DFT results

* Nb8PdGe2Sb4 (I-42m): r²SCAN states at Fermi level with spin-orbit coupling 0.52 per eV per atom
* Ga1 Mg2 Pt2 (C2/c): r²SCAN field gradient Vzz (Mg) 1.41 ×10²¹ V/m², field gradient's asymmetry (Mg) 0.79, quadrupole coupling size (Mg) 6.76 MHz, highest NQR line (Mg) 1.85 MHz, field gradient Vzz (Ga) -10.5 ×10²¹ V/m², field gradient's asymmetry (Ga) 0.28
* SrMg(SO4)2 (R-3), at 600 K: r²SCAN lattice thermal conductivity (a) 1.4 W/(m K), lattice thermal conductivity (b) 1.4 W/(m K), lattice thermal conductivity (c) 1.0 W/(m K)
* WZ InP, Zr dopant on an In site, under the most favorable growth conditions for the defect: r2SCAN+rVV10 with HSE06 band edges (remark: further charges may be stable) formation energy with Fermi level at valence band top (charge +1) 1.07 eV, formation energy with Fermi level at valence band top (charge 0) 2.43 eV, formation energy with Fermi level at valence band top (charge -1) 4.36 eV
* Sc4SbTe4 (C2/m), (101) surface, ending in Sc4SbTe4 over Sc4SbTe4: r2SCAN+rVV10 tensile surface stress averaged over directions 0.8 N/m
* Sn on 3C-SiC(110): r2SCAN with HSE06 band edges (remark: this method failed its lab check) electron barrier 0.43 eV, hole barrier 1.79 eV
* Ho1 Se4 U1 (C2/m): r2SCAN+rVV10 (remark: 4f levels left out) energy above hull 62 meV/atom, density 6.72 g/cm³, net moment without 4f moments 0.00 μB per formula unit
* Cl10 K4 Mn3 (I4/mmm): HSE theoretical band gap 5.44 eV
* Ir1 Ti4 W1 (P-3m1): r²SCAN width of hyperbolic range 0.00 eV, mean interband ε2 from 800 to 2500 nm 46
* Rb2MnS2 (Ibam): r2SCAN+rVV10 gap slope with pressure 132 meV/GPa, theoretical gap slope with log volume -3.71 eV, theoretical least direct gap slope with log volume -3.54 eV, log moment slope with log volume 0.14, hydrostatic bulk modulus 28.1 GPa
* α-Cs2CdI4: r2SCAN+rVV10 shifted to the HSE06 gap refractive index at 589 nm (at 31° from a) 1.92, refractive index at 589 nm (along b) 1.93, refractive index at 589 nm (at 52° from c) 1.93
* glassy HfO2-Sc2O3 (molar ratio 76.5:23.5): r2SCAN+rVV10 (remark: a learned potential made the glass) density 7.63 g/cm³